Formula & Space group & Method & Result \\
\hline
LiNbNCl & P-6m2 & PBEsol & unit cell volume 104.9 Å³; number of atoms in the cell 8; volume per atom 13.11 Å³ \\
Ti3Co2Ag3 & P-62m & r2SCAN & unit cell volume (8 atoms) 119.8 Å³ \\
Ti2In & P63/mmc & SevenNet-0 (machine-learned potential) & unit cell volume (6 atoms) 111.0 Å³ \\
Li8Pd5H6 & I4/mmm & r2SCAN & unit cell volume 393.3 Å³; number of formula units Z 2 \\
YSc2Al2N5 & R-3m & PBEsol & unit cell volume (hexagonal axes) 319.0 Å³; number of formula units Z 3; volume per atom 10.63 Å³ \\
Ca6CuPd2Au3 & Cmmm & HSE06 & unit cell volume (24 atoms) 563.5 Å³ \\
CdZn2Be2S5 & P21 & r²SCAN+rVV10 & unit cell volume (20 atoms) 361.4 Å³ \\
Cs3SeO4H & P-43m & LDA & unit cell volume 208.5 Å³; number of atoms in the cell 9 \\
Cd3S2Se & Imm2 & PBEsol & unit cell volume (Z = 2) 309.4 Å³ \\
Ge8Se5S3 & Cm & rev-vdW-DF2 & unit cell volume 801.5 Å³; number of atoms in the cell 32 \\
YYbAl2O6 & P-3m1 & SevenNet-0 (machine-learned potential) & unit cell volume 120.9 Å³; number of atoms in the cell 10; volume per atom 12.09 Å³ \\
In3GaNSb3 & Pm & r2SCAN & unit cell volume 223.0 Å³; number of formula units Z 1 \\
D0c Pt3Al & - & r²SCAN-L & unit cell volume 241.4 Å³; number of atoms in the cell 16; volume per atom 15.09 Å³ \\
NaAg2CuF6 & P21 & r2SCAN & unit cell volume 259.4 Å³; number of atoms in the cell 20; volume per atom 12.97 Å³ \\
chalcopyrite MgGeAs2 & - & HSE06 & unit cell volume 395.5 Å³; number of formula units Z 4 \\
Ca2BiTaO6 & P4/mmm & SevenNet-0 (machine-learned potential) & unit cell volume (Z = 1) 150.6 Å³; volume per atom 15.06 Å³ \\